Calculated properties

full-Heusler Co2MnSi
functional: PBEsol
current weighted mean free path at 300 K: 13 nm
currents spin polarisation towards the majority: 100 %